DFT results

Calculations on CaNiSi2 in R-3m, #166 with TM yield a formation energy of -0.6 eV/atom.
With DFT-r2SCAN, we obtain for Fe3Pt12Ga in P4/mmm, #123 a formation energy of -0.3 eV/atom.
With r2SCAN+U, we obtain for NiIn(BO3)2 in P-1, #2 a formation energy of -2.1 eV/atom.
With DFT-r2SCAN, we obtain for Al3BC3 in P-3c1 a formation energy of -0.2 eV/atom.
Calculations on ZnCd4SSeTe3 in Cm with DFT-r2SCAN yield a formation energy of -0.6 eV/atom.
Calculations on B3PAsSb in P3m1, #156 with PBEsol+D3(BJ) (remark: doubtful: it includes the strain energy of another functional's geometry) yield a formation energy of 0.1 eV/atom.
Calculations on TiV2TaSi4 in Pmm2, #25 with BEEF-vdW (remark: doubtful: it includes the strain energy of another functional's geometry) yield a formation energy of -0.3 eV/atom.
With DFT-PBEsol, we obtain for Na5RuO4 in C2/m, #12 a formation energy of -1.3 eV/atom.
With r2SCAN+D3(BJ)-ATM, we obtain for C17H15PO4 in P1 (remark: doubtful: the cell isn't fully relaxed) a formation energy of -0.3 eV/atom.
Calculations on Ba4Bi3SbO12 in C2/m, #12 with DFT-r2SCAN yield a formation energy of -2.1 eV/atom.
Calculations on In3Cu2Co2Sb3 in P3m1 with DFT-r2SCAN yield a formation energy of 0.0 eV/atom.
Calculations on ScHf2In3 in P4/mmm, #123 with DFT-r2SCAN yield a formation energy of -0.4 eV/atom.
With r2SCAN+SOC, we obtain for TaGeW2Si2 in Amm2, #38 (remark: doubtful: it includes the strain energy of another functional's geometry) a formation energy of 0.2 eV/atom.
With r2SCAN+D3(BJ), we obtain for CaGeIn4Se8 in R3m, #160 (remark: doubtful: it includes the strain energy of another functional's geometry) a formation energy of -0.8 eV/atom.
Calculations on VBr2Cl in Cmcm, #63 with r2SCAN+U+rVV10 yield a formation energy of -1.2 eV/atom.
With OFR2, we obtain for RhAl3 in P63/mmc, #194 a formation energy of -0.6 eV/atom.
Calculations on VAl8 in I4/mmm, #139 with DFT-r2SCAN yield a formation energy of -0.1 eV/atom.
With DFT (LDA), we obtain for YInF6 in R-3, #148 (remark: doubtful: it relaxed to a cell whose proportions differ from the given one's by over 8%) a formation energy of -3.7 eV/atom.
Calculations on WTaRh6 in P-6m2, #187 with vdW-DF2 (remark: doubtful: it includes the strain energy of another functional's geometry) yield a formation energy of -0.3 eV/atom.
Calculations on perovskite CaNbO3 with MS-PBEl (remark: doubtful: it includes the strain energy of another functional's geometry) yield a formation energy of -2.8 eV/atom.
Measurements on NaHSe (phase not stated) find a formation enthalpy of -27.8 kcal/mol (298 K). Calculations on NaHSe in I4mm, #107 with rev-vdW-DF2 yield a formation energy of -0.5 eV/atom.
With LAK, we obtain for Pb2Sn2STe3 in P4mm, #99 a formation energy of -0.4 eV/atom.
With PET-OMat-S+D3(BJ) (machine-learned potential), we obtain for H2ScBr5 in P1, #1 a formation energy of -1.2 eV/atom.
With DFT-HSE06, we obtain for BaMnO3 in Pnma a formation energy of -2.3 eV/atom.